Computed values

Q: What does DFT-r2SCAN give for Ta6Cr5Ru [No. 71]?
A: The sizes of spin moments (with spin-orbit coupling, Ta) is 0.20 μB and the net spin moment (with spin-orbit coupling) is 3.18 μB per formula unit.

Q: What does HSE06+D3 give for HgCdTe2 [P3221]?
A: The calculated least direct gap is 1.44 eV and the density is 8.02 g/cm³.

Q: What does DFT-r2SCAN give for Sm2O2(CO3) (samarium dioxymonocarbonate) [No. 63]?
A: The mean electron mass is 1.00 electron masses.

Q: What does HSE06+D3 give for Ag2GeSeS2 [No. 36]?
A: The volume is 22.6 Å³ per atom.

Q: What does r2SCAN+rVV10 give for Ba4Co2Se4I5 [No. 87]?
A: The magnetisation is 0.023 T.

Q: What does DFT-HSE06 give for a native Sn interstitial (Sn_i) in rutile tin(IV) oxide (remark: further charges may be stable)?
A: The transition level below conduction band (+1/0) is 0.03 eV.

Task: estimate the r2SCAN with HSE06 band edges result for H at an interstitial site (H_i) in La2O2(O2) [No. 12] (in equilibrium with the phases into which the crystal would decompose).
Answer: formation energy with Fermi level in mid gap 0.28 eV

Task: estimate the r2SCAN+rVV10 result for the 121Sb Mössbauer spectrum of In2AlSbSe6 [C2/c].
Answer: isomer shift against InSb (Sb) -6.94 mm/s, quadrupole coupling (Sb) 3.32 mm/s, field gradient Vzz (Sb) -7.57 ×10²¹ V/m² and field gradient's asymmetry (Sb) 0.47